Computed values

r2SCAN gives Cd2Hg2SeTe3 (Fmm2) a unit cell volume of 1082 Å³ and a number of formula units Z of 4.
vdW-DF-cx predicts that lithium platinum hydride (Li2PtH2) (I4/mmm) has a unit cell volume (10 atoms) of 98.40 Å³.
r2SCAN predicts that La2Er2In3Al (Fmm2) has a unit cell volume of 878.4 Å³ and a number of formula units Z of 4.
r2SCAN gives tantalum cobalt arsenide (TaCo2As2) (P-3m1) a unit cell volume of 73.27 Å³, a number of formula units Z of 1 and a volume per atom of 14.65 Å³.
HSE06 gives Rb2K2AuBr2Cl (P2/m) a unit cell volume (8 atoms) of 314.0 Å³.
r2SCAN gives Zr3TiC2Se2 (P3m1) a unit cell volume of 125.9 Å³ and a number of atoms in the cell of 8.
r2SCAN+SOC predicts that vanadium molybdenum antimonide (VMoSb4) (Cm) has a unit cell volume (Z = 2) of 254.4 Å³.
PBEsol gives intermetallic ScZnTl (P63/mmc) a unit cell volume of 118.2 Å³, a number of formula units Z of 2 and a volume per atom of 19.69 Å³.
r2SCAN gives intermetallic ZrMo7 (P4/mmm) a unit cell volume (8 atoms) of 129.7 Å³ and a volume per atom of 16.21 Å³.
SCAN predicts that lanthanum ruthenium aluminum boride (LaRu2Al2B) (P4/mmm) has a unit cell volume of 99.35 Å³ and a number of formula units Z of 1.
r2SCAN predicts that La6Mg23 (Fm-3m) has a unit cell volume of 3089 Å³, a number of formula units Z of 4 and a volume per atom of 26.63 Å³.
r2SCAN gives lanthanum ruthenium cobalt silicide (LaRuCoSi2) (I-4m2) a unit cell volume of 169.8 Å³ and a number of atoms in the cell of 10.